DFT results

Co₃Fe₄Pd in Cmmm, #65 by r2SCAN → unit cell volume (16 atoms) 193.1 Å³, volume per atom 12.07 Å³